crystal & space group & case & theory & remark & result \\
\hline
tetragonal Ga$_4$GeSb$_2$Te & I$\bar{4}$2m & neutral gallium monovacancy (V$_\text{Ga}$) & r2SCAN+rVV10 & - & vacancy-induced change in total magnetic moment 0.00 μ_B \\
monoclinic CeZr$_6$Sn$_{16}$TcO$_{48}$ & C2/m & - & r²SCAN & the magnetic order is undecided & largest atom-resolved magnetic moment 1.84 μ_B; saturation magnetic polarisation J$_s$ 0.04 T; energy of the lowest non-ferromagnetic order relative to the ferromagnetic state 0.0 meV per magnetic atom \\
Rb2NaCmF6 & I4/m & - & r²SCAN & - & opposite-spin valence band edge below the VBM 2.70 eV; spin splitting between the conduction band edges 0.02 eV \\
monoclinic CuAg$_2$Zn$_3$ & C2/m & - & r²SCAN & - & unscreened Drude plasma energy 8.51 eV; smallest principal Drude plasma energy ħω_p 8.25 eV; position of the lowest plasmon resonance 9.78 eV; −ε′/ε″ (633 nm) 1.2; opaque-surface solar absorptance α$_{sol}$ 20 %; visible light transmission (VLT) through a 10 nm film 27 % \\
wurtzite aluminum nitride & P6$_3$mc & complex formed by a substitutional yttrium impurity at the aluminum site and a substitutional boron impurity at the aluminum site (Y$_\text{Al}$–B$_\text{Al}$) & HSE06 & - & E$_b$ (positive = bound) for B$_\text{Al}^{+1}$ + Y$_\text{Al}^{0}$ ⇌ (B$_\text{Al}$–Y$_\text{Al}$)$^{+1}$ 0.76 eV; E$_b$ (positive = bound) for B$_\text{Al}^{0}$ + Y$_\text{Al}^{0}$ ⇌ (B$_\text{Al}$–Y$_\text{Al}$)$^{0}$ 0.41 eV; E$_b$ (positive = bound) for B$_\text{Al}^{0}$ + Y$_\text{Al}^{0}$ + e⁻ ⇌ (B$_\text{Al}$–Y$_\text{Al}$)$^{-1}$ 0.51 eV \\
RuSi(110)/YPtSb(110) stack & - & - & r2SCAN+rVV10 & - & work of interfacial separation 3.04 J/m²; minimum interfacial distance 2.42 angstrom; potential step due to the interface dipole 1.80 eV \\
hexagonal NaNbS$_2$ & P6$_3$/mmc & (10$\bar{1}$0) facet, outermost layer a half-occupied layer of NaNb, subsurface S, from the bulk band edges & HSE06 & - & E$_{vac}$ − E$_{VBM}$ 3.12 eV \\
melt-quenched amorphous GeTeSe (atomic ratio Ge:Te:Se = 47:14:39) & - & - & r2SCAN with HSE06's shift & a learned potential made the glass & refractive index n at λ = 1550 nm 3.872 \\
orthorhombic La$_2$MnN$_4$ & Pnma & - & HSE06 & - & calculated VBM–CBM gap 0.32 eV \\
Mg7Pd2Zn & P3m1 & - & r²SCAN & - & hyperbolic spectral bandwidth Δ(ħω) 0.00 eV; average imaginary part of the interband relative permittivity (800–2500 nm) 41 \\
monoclinic Ag2HgSnTe2Se2 & C2 & - & r2SCAN with spin–orbit coupling & The undoped crystal's own electrons and holes change the coefficient by 10 μV/K or more up to 10¹⁹ per cm³ at 300 K, up to 10¹⁹ at 600 K and up to 10²⁰ at 900 K, and the second set's often at heavier doping and lower temperature too. Those values, of which some even have their sign reversed, hang on the gap, and on giving electrons and holes the same relaxation time. r2SCAN usually makes a gap too narrow. HSE06 gives these bands a gap of 0.32 eV & Seebeck coefficient along the most conductive principal axis at 300 K without doping -106 μV/K; Seebeck coefficient along the most conductive principal axis at 600 K without doping -80 μV/K; Seebeck coefficient along the most conductive principal axis at 900 K without doping -84 μV/K; intrinsic S at T = 300 K along the principal axis with the second-largest σ -72 μV/K; intrinsic S at T = 600 K along the principal axis with the second-largest σ -65 μV/K; intrinsic S at T = 900 K along the principal axis with the second-largest σ -67 μV/K \\
tetragonal La$_2$MgPd$_3$Sn$_4$ & P$\bar{4}$m2 & - & r²SCAN & metallic, and in good metals electrons carry most of the heat & K/μ 2.83; compressional wave velocity 4.06 km s⁻¹; S-wave velocity V$_S$ 1.99 km s⁻¹; average sound velocity 2.23 km s⁻¹; characteristic Debye temperature Θ 233 K; minimum lattice thermal conductivity 0.55 W/(m·K) \\
NaCl(110)/KInTe$_2$(211) heterostructure & - & - & r2SCAN+rVV10 with HSE06 band edges & - & valence band offset of the film with respect to the substrate -2.93 eV; conduction band offset of the film with respect to the substrate 2.15 eV \\
agricolaite (K$_4$UO$_2$(CO$_3$)$_3$) & - & - & r²SCAN & - & minimum C–O interatomic distance 1.25 angstrom; minimum U–O interatomic distance 1.82 angstrom; minimum K–O interatomic distance 2.67 angstrom \\
monoclinic Cu$_2$SiS$_3$ & Cc & - & r²SCAN & signs depend on the cell's orientation & ionic contribution to the Pockels coefficient r$_{21}$ 0.81 pm/V; ionic contribution to the Pockels coefficient r$_{62}$ 0.76 pm/V; ionic contribution to the Pockels coefficient r$_{42}$ -0.62 pm/V; ionic contribution to the Pockels coefficient r$_{11}$ -0.63 pm/V; ionic contribution to the Pockels coefficient r$_{23}$ -0.14 pm/V; ionic contribution to the Pockels coefficient r$_{31}$ 0.44 pm/V \\
InCrSnCl6 & P312 & - & r2SCAN+U+rVV10 & - & mean Bader charge on indium atoms 0.87 e; mean Bader charge on chromium atoms 1.65 e; mean Bader charge on tin atoms 1.36 e; mean Bader charge on chlorine atoms -0.65 e \\
trigonal Sr$_3$Cr$_2$MoO$_9$ & P$\bar{3}$m1 & - & HSE06 & - & calculated minimum direct band gap 2.45 eV \\
Dy2(CO3)3 & I213 & - & r²SCAN & - & V$_{zz}$ at the C nucleus 2.95 ×10²¹ V/m²; quadrupole asymmetry parameter for carbon 0.15 \\
rhombohedral Pt$_3$Cu & R$\bar{3}$m & - & r2SCAN+SOC & doubtful: it includes the strain energy of another functional's geometry & E$_f$ -0.08 eV/atom \\
trigonal CoAs$_2$O$_6$ & P$\bar{3}$1m & (10$\bar{1}$1) facet, 12.1 Å thin film & r²SCAN & not the ground state & E$_{vac}$ − E$_{VBM}$ 6.75 eV \\
monoclinic LaAg$_2$Sn$_2$ & C2/m & - & r²SCAN & - & optical dielectric constant (real part, 633 nm) 0.51; ε″(633 nm) 22 \\
orthorhombic Ba$_2$PtIrN$_2$ & Pmmm & - & r²SCAN & - & unscreened Drude plasma energy 4.69 eV; smallest principal Drude plasma energy ħω_p 1.68 eV; position of the lowest plasmon resonance 22.64 eV; opaque-surface solar absorptance α$_{sol}$ 50 %; hyperbolic spectral bandwidth Δ(ħω) 0.87 eV \\
Ti5NbAl2 & I4/mmm & - & r²SCAN & metallic, and in good metals electrons carry most of the heat & K/μ 2.48; compressional wave velocity 6.25 km s⁻¹; S-wave velocity V$_S$ 3.20 km s⁻¹; average sound velocity 3.58 km s⁻¹; characteristic Debye temperature Θ 415 K; minimum lattice thermal conductivity 1.1 W/(m·K) \\
orthorhombic NiRu$_2$Al$_3$ & Cmmm & - & r²SCAN & - & E$_f$ -0.78 eV/atom \\